DFT results

YNi5/gallium nitride (0001) metal-semiconductor junction by r2SCAN with HSE06 band edges (remark: this method failed its lab check) → Schottky barrier height for electrons 1.50 eV, Schottky barrier height for holes 1.65 eV
chlorine interstitial at the NiSi0.5Ge0.5(10-1)/Si0.5Ge0.5(111) interface, 1.88×10¹⁴ atoms/cm² by HSE (remark: an idealized interface; the same calculation in r2SCAN failed its lab check) → electron Schottky barrier height 0.77 eV, barrier height for hole injection from the contact 0.15 eV
YIn3/germanium(111) metal-semiconductor junction by r2SCAN with HSE06 band edges (remark: this method failed its lab check) → Schottky barrier height for electrons 0.35 eV, Schottky barrier height for holes 0.30 eV
ditungsten boride (001) on a BaB2Se6(001) substrate by r2SCAN+rVV10 with HSE06 band edges (remark: this method failed a lab check: a barrier's change between two metals on one substrate) → Schottky barrier height for electrons 0.79 eV, Schottky barrier height for holes 1.80 eV
MoRh3/O-terminated diamond(001) metal-semiconductor junction by r2SCAN with HSE06 band edges (remark: this method failed its lab check) → Schottky barrier height for electrons 3.25 eV, Schottky barrier height for holes 2.05 eV
Ti2GaN(0001) on a CaIn2P2(0001) substrate by r2SCAN+rVV10 with HSE06 band edges (remark: this method failed a lab check: a barrier's change between two metals on one substrate) → Schottky barrier height for electrons 1.20 eV, Schottky barrier height for holes -0.06 eV
Re2P/SiGe(001) metal-semiconductor junction by r2SCAN with HSE06 band edges (remark: this method failed its lab check) → Schottky barrier height for electrons 0.83 eV, Schottky barrier height for holes 0.20 eV
La2Ni3/c-BN(001) metal-semiconductor junction by r2SCAN with HSE06 band edges (remark: this method failed its lab check) → Schottky barrier height for electrons 4.18 eV, Schottky barrier height for holes 1.60 eV
thulium(10-10) on a tantalum(V) nitride (110) substrate by r2SCAN+rVV10 with HSE06 band edges (remark: this method failed a lab check: a barrier's change between two metals on one substrate; 4f levels left out) → Schottky barrier height for electrons 0.16 eV, Schottky barrier height for holes 2.07 eV
europium/indium arsenide (110) metal-semiconductor junction by r2SCAN with HSE06 band edges (remark: this method failed a lab check: a barrier's change between two contacts on one III–V crystal; this method failed a lab check: a barrier's change between two nitrides or other such compounds on Si or Ge) → Schottky barrier height for electrons -0.447 eV, Schottky barrier height for holes 0.696 eV
amorphous Hf0.6Ti0.4O1.45N0.36 on monolayer MoS2 by r2SCAN with hybrid band edges (remark: a learned potential made the glass; this method failed its lab check) → CBO (Hf0.6Ti0.4O1.45N0.36 relative to MoS2) 1.142 eV, VBO (hole barrier) 0.796 eV
ditungsten carbide (101) on an aluminum antimonide (110) substrate by r2SCAN+rVV10 with HSE06 band edges (remark: this method failed a lab check: a barrier's change between two metals on one substrate) → Schottky barrier height for electrons 0.72 eV, Schottky barrier height for holes 0.84 eV